We ran r2SCAN on Y<sub>3</sub>Ni<sub>7</sub>Zn<sub>2</sub> in R-3m, rhombohedral and found that its volume of the conventional unit cell (hexagonal axes) is 528.8 Å³, its number of atoms in the cell is 36 and its volume per atom is 14.69 Å³.

We ran MACE-MPA-0 (machine-learned potential) on Co in Fm-3m and found that its volume of the conventional unit cell (4 atoms) is 43.64 Å³.

When SiGe in R-3m, rhombohedral is calculated with LDA, the volume of the conventional unit cell (hexagonal axes, 12 atoms) is 251.3 Å³ and the volume per atom is 20.94 Å³.

When BiHg<sub>2</sub>BeF<sub>7</sub> in P1, triclinic is calculated with r2SCAN, the volume of the conventional unit cell (Z = 1) is 171.8 Å³.

We ran HSE06 on BaAg<sub>2</sub>GeSi in Fmm2, orthorhombic and found that its volume of the conventional unit cell (Z = 4) is 449.7 Å³.

We ran PBE on In<sub>5</sub>GaP<sub>6</sub> in Cm, monoclinic and found that its volume of the conventional unit cell is 610.6 Å³ and its number of formula units Z is 2.

When Ru2AgCu5 in P4/mmm is calculated with r2SCAN+SOC, the volume of the conventional unit cell is 102.8 Å³, the number of atoms in the cell is 8 and the volume per atom is 12.85 Å³.

We ran PBE on CsKTl2F6 in F-43m and found that its volume of the conventional unit cell is 898.6 Å³ and its number of formula units Z is 4.

We ran r2SCAN on Sc4SbTe4 in C2/m and found that its volume of the conventional unit cell (Z = 2) is 504.3 Å³.

We ran r2SCANh on Bi2MoO6 in Pca21 and found that its volume of the conventional unit cell is 500.0 Å³ and its number of atoms in the cell is 36.

We ran PBEsol on GaAlO3 in R3 and found that its volume of the conventional unit cell (hexagonal axes, 60 atoms) is 548.4 Å³.

When samarium scandium oxide (SmScO<sub>3</sub>) in Pnma, orthorhombic is calculated with optB86b-vdW, the volume of the conventional unit cell is 253.2 Å³ and the number of formula units Z is 4.

We ran HSE06 on Al<sub>2</sub>GaSbAs<sub>2</sub> in P1, triclinic and found that its volume of the conventional unit cell (12 atoms) is 298.5 Å³.

We ran HSE06 on Ag<sub>3</sub>Cd in Pm-3m, cubic and found that its volume of the conventional unit cell (4 atoms) is 73.63 Å³.

When Na<sub>3</sub>NdAc<sub>2</sub>Se<sub>6</sub> in C2/m, monoclinic is calculated with r2SCAN+rVV10, the volume of the conventional unit cell is 695.8 Å³ and the number of atoms in the cell is 24.

We ran PBE on tetraphosphorus nonaoxide (P<sub>4</sub>O<sub>9</sub>) in R3, rhombohedral and found that its volume of the conventional unit cell (hexagonal axes) is 753.1 Å³ and its number of atoms in the cell is 39.

When SrGa<sub>2</sub>GeN<sub>4</sub> in Cc, monoclinic is calculated with r2SCAN, the volume of the conventional unit cell is 2075 Å³ and the number of atoms in the cell is 160.

We ran r2SCAN on Cu4Sn in I4/m and found that its volume of the conventional unit cell is 134.7 Å³ and its number of atoms in the cell is 10.

When HfAlIr<sub>2</sub> in Fm-3m, cubic is calculated with HSE03, the volume of the conventional unit cell is 249.8 Å³ and the number of formula units Z is 4.

When TlVTe<sub>3</sub> in C222<sub>1</sub>, orthorhombic is calculated with TM, the volume of the conventional unit cell (20 atoms) is 568.7 Å³.

We ran PBEsol on Pt<sub>2</sub>NiGa in P4/mmm, tetragonal and found that its volume of the conventional unit cell is 54.08 Å³, its number of formula units Z is 1 and its volume per atom is 13.52 Å³.

When Hf4TiSnSi2O16 in P-4m2 is calculated with MACE-MPA-0 (machine-learned potential), the volume of the conventional unit cell is 287.9 Å³ and the number of formula units Z is 1.

We ran PBE on Lu<sub>2</sub>YAl<sub>3</sub>O<sub>9</sub> in Cmmm, orthorhombic and found that its volume of the conventional unit cell (30 atoms) is 301.2 Å³.

When Ti<sub>6</sub>PdIn in Pm-3, cubic is calculated with SCAN+rVV10, the volume of the conventional unit cell is 133.0 Å³ and the number of atoms in the cell is 8.

We ran TM on FeIrPdGa in F-43m, cubic and found that its volume of the conventional unit cell is 219.1 Å³, its number of atoms in the cell is 16 and its volume per atom is 13.69 Å³.

When TiSSe in P6<sub>3</sub>mc, hexagonal is calculated with PBE+D3(BJ), the volume of the conventional unit cell (Z = 2) is 118.3 Å³ and the volume per atom is 19.71 Å³.

When CdSc<sub>3</sub>O in Pm-3m, cubic is calculated with PBEsol, the volume of the conventional unit cell (5 atoms) is 84.39 Å³ and the volume per atom is 16.88 Å³.

We ran PBEsol on TaWNbC3 in P3m1 and found that its volume of the conventional unit cell (Z = 1) is 64.38 Å³.

We ran r2SCAN on NaZnHP<sub>2</sub>O<sub>7</sub> in P-1, triclinic and found that its volume of the conventional unit cell is 257.8 Å³ and its number of atoms in the cell is 24.

We ran PBE on Cu<sub>2</sub>AlB<sub>2</sub> in Cmmm, orthorhombic and found that its volume of the conventional unit cell is 107.5 Å³ and its number of formula units Z is 2.

When CoZn<sub>7</sub> in Fm-3m, cubic is calculated with r2SCAN, the volume of the conventional unit cell is 425.0 Å³ and the number of atoms in the cell is 32.

When SrLa<sub>2</sub>SnO<sub>6</sub> in R3, rhombohedral is calculated with MACE-MPA-0 (machine-learned potential), the volume of the conventional unit cell (hexagonal axes, 30 atoms) is 488.8 Å³ and the volume per atom is 16.29 Å³.